{"compound": "Ca2LaZn9", "space_group": "R-3m", "method": "r2SCAN", "unscreened plasma energy of free electrons [eV]": 4.20, "least unscreened plasma energy over polarisations [eV]": 3.67, "lowest plasmon [eV]": 11.76, "plasmonic quality −ε1/ε2 at 633 nm": 0.93, "sunlight absorbed by an opaque piece [%]": 29, "daylight through a 10 nm film [%]": 26}
{"compound": "monoclinic SrYO", "space_group": "C2/m, #12", "method": "r2SCAN+rVV10", "energy above hull [meV/atom]": 77, "cohesive energy [eV/atom]": 5.15, "density [g/cm³]": 3.29}
{"compound": "Hf2TaGe2", "space_group": "P4/mbm", "method": "r2SCAN", "formation energy [eV per atom]": -0.70}
{"compound": "monoclinic Cu2HgGeTe2Se2", "space_group": "C2, #5", "method": "r2SCAN+rVV10", "magnetic moment [μB per atom]": 0.00}
{"compound": "LuFeO3", "space_group": "P63cm", "method": "r2SCAN+U", "elastic constant (C11) [GPa]": 256, "elastic constant (C12) [GPa]": 125, "elastic constant (C13) [GPa]": 135, "elastic constant (C33) [GPa]": 317, "elastic constant (C44) [GPa]": 99.0}
{"compound": "ZnHg5S2Te4", "space_group": "P3m1", "system": "on the lattice of CdHg5S2Te4", "method": "PBEsol", "shear modulus (Hill average) [GPa]": 15.65, "Young's modulus (Hill average) [GPa]": 41.46, "elastic constant C11 [GPa]": 63.61, "elastic constant C12 [GPa]": 27.96, "elastic constant C13 [GPa]": 24.74, "elastic constant C33 [GPa]": 72.80}
{"compound": "orthorhombic gadolinium titanate (Gd2Ti2O7)", "space_group": "Cmc21, #36", "system": "(100) face, Gd2Ti2O7-terminated, with Gd2Ti2O7 beneath, from the bulk band edges", "method": "r2SCAN", "surface electron affinity [eV]": 2.20}
{"compound": "orthorhombic RuSb4", "space_group": "C2221, #20", "method": "HSE06", "calculated band gap [eV]": 0.79}
{"compound": "tetragonal ZrPd7", "space_group": "I4/mmm, #139", "method": "r2SCAN", "elastic constant (C11) [GPa]": 235, "elastic constant (C12) [GPa]": 149, "elastic constant (C13) [GPa]": 154, "elastic constant (C33) [GPa]": 238, "elastic constant (C44) [GPa]": 92.1, "elastic constant (C66) [GPa]": 93.8}
{"compound": "trigonal BaCaNi3", "space_group": "P3m1, #156", "method": "r2SCAN+rVV10", "interband ε2 (0.5 eV)": 70, "interband ε2 (0.75 eV)": 46, "interband ε2 (1 eV)": 28, "interband ε2 (1.25 eV)": 19, "interband ε2 (1.5 eV)": 14, "interband ε2 (2 eV)": 11}
{"compound": "cubic Fe2TaSn", "space_group": "Fm-3m, #225", "method": "r2SCAN", "volume [Å³ per atom]": 14.7}
{"compound": "bismuthinite (bismuth sulfide)", "space_group": "Pnma, #62", "system": "(101) face, S-terminated, with S beneath, from the bulk band edges", "method": "HSE06", "surface electron affinity [eV]": 4.60}
{"compound": "Pb/InAs(110) Schottky junction", "method": "r2SCAN with HSE06 band edges", "remark": "this method failed a lab check: a barrier's change between two contacts on one III–V crystal; this method failed a lab check: a barrier's change between two nitrides or other such compounds on Si or Ge", "electron barrier [eV]": -0.198, "hole barrier [eV]": 0.447}
{"compound": "rhombohedral CaPd2Au", "space_group": "R-3m, #166", "method": "r2SCAN", "mean Bader charge (Ca) [e]": 1.44, "mean Bader charge (Pd) [e]": -0.44, "mean Bader charge (Au) [e]": -0.55}
{"compound": "tetragonal Ti2NbRh3", "space_group": "P4/mmm, #123", "method": "r2SCAN", "shear modulus [GPa]": 58.8, "Young's modulus [GPa]": 162, "Poisson ratio": 0.37, "density [g/cm³]": 9.16, "hydrostatic bulk modulus [GPa]": 214, "universal anisotropy index": 0.71}
{"compound": "monoclinic C6H8Cl2N2Pd", "space_group": "P2/c, #13", "method": "r2SCAN+rVV10", "electron mass (at 5° from the normal to the bc plane) [m_e]": 0.86, "electron mass (along b) [m_e]": 5.8, "electron mass (at 5° from c) [m_e]": 7.7}
{"compound": "SrCa3Ni", "space_group": "P-1", "method": "r2SCAN+rVV10", "states at the Fermi level [per eV per atom]": 0.76}
{"compound": "hexagonal LaMn2Al3", "space_group": "P6/mmm, #191", "method": "r2SCAN with spin–orbit coupling", "spin magnetisation [T]": 0.74}
{"compound": "pyrite-type rhodium diselenide", "space_group": "Pa-3, #205", "method": "PBE+D3", "calculated band gap [eV]": 0.00, "expt.": "RhSe2 (phase not stated): optical gap = 0.6 eV (300 K, direct)"}
{"compound": "monoclinic C16H12CoN2O6", "space_group": "P21/c, #14", "system": "C 1s core level", "method": "HSE06", "binding energy from the valence band top [eV]": 282.93}
{"compound": "monoclinic PtS2F2", "space_group": "C2/m, #12", "method": "HSE06", "density of states within about 0.2 eV of the Fermi level [states/eV per atom]": 0.233}
{"compound": "tetragonal HgBeSe2", "space_group": "I-42d, #122", "system": "Be-site Li", "method": "HSE06", "remark": "further charges may be stable", "transition level above valence band (+1/-1) [eV]": 0.16, "transition level below conduction band (+1/-1) [eV]": 1.70}
{"compound": "hexagonal GdPdIn (10-10)", "space_group": "P-62m, #189", "system": "6.6 Å thick", "method": "BEEF-vdW", "remark": "doubtful: it includes the strain energy of another functional's geometry", "surface energy [J/m²]": 1.18}
{"compound": "cubic Co3Al3Si4", "space_group": "Im-3m, #229", "method": "r2SCAN", "bulk modulus [GPa]": 160}